Simulation summary

PBE+D3(BJ) predicts that hexagonal TiWS$_2$Te$_2$ [P-6m2, #187] has a unit-cell volume of 123.5 Å³ and a number of formula units Z of 1.

HSE06 predicts that tetragonal Sr$_2$H$_2$BrI [P4mm, #99] has a unit-cell volume (6 atoms) of 147.9 Å³.

PBE predicts that rhombohedral NiMgO$_2$ [R-3m, #166] has a unit-cell volume (hexagonal axes) of 113.3 Å³ and a number of formula units Z of 3.

r2SCAN+rVV10 predicts that monoclinic SrCl$_2$O$_4$ [C2/m, #12] has a unit-cell volume of 209.0 Å³ and a number of atoms in the cell of 14.

PET-OMAD-S (machine-learned potential) gives hcp Sn a unit-cell volume of 52.50 Å³, a number of atoms in the cell of 2 and a volume per atom of 26.25 Å³.

PBEsol predicts that orthorhombic Bi$_2$NbTa [Imm2, #44] has a unit-cell volume of 178.8 Å³ and a number of atoms in the cell of 8.

rev-vdW-DF2 gives ZrSSe [C2/m] a unit-cell volume (Z = 4) of 287.7 Å³.

HSE06 gives GaAl3As2Sb2 [P3m1] a unit-cell volume (8 atoms) of 208.6 Å³ and a volume per atom of 26.07 Å³.

r2SCAN gives tetragonal AlAgMg$_{14}$ [P4/mmm, #123] a unit-cell volume of 343.2 Å³ and a number of formula units Z of 1.

PBE predicts that monoclinic GaIn$_3$Sb$_4$ [Cm, #8] has a unit-cell volume of 557.7 Å³, a number of formula units Z of 2 and a volume per atom of 34.86 Å³.

LDA gives trigonal FeMgRbCsH$_6$ [P3m1, #156] a unit-cell volume of 144.8 Å³ and a number of atoms in the cell of 10.

MS1 predicts that 21R-SiC has a unit-cell volume (hexagonal axes, Z = 21) of 436.8 Å³.

WC predicts that cubic AgCu$_4$Y [F-43m, #216] has a unit-cell volume (Z = 4) of 349.8 Å³.

r2SCAN gives monoclinic Au$_4$Ag$_2$Ra [C2/c, #15] a unit-cell volume (140 atoms) of 3188 Å³.

r2SCAN gives orthorhombic Zn$_4$AuCa [Cmcm, #63] a unit-cell volume (Z = 4) of 440.2 Å³.

r2SCAN gives hexagonal Ru$_6$ZrSi$_6$ [P6/mmm, #191] a unit-cell volume (Z = 1) of 187.4 Å³.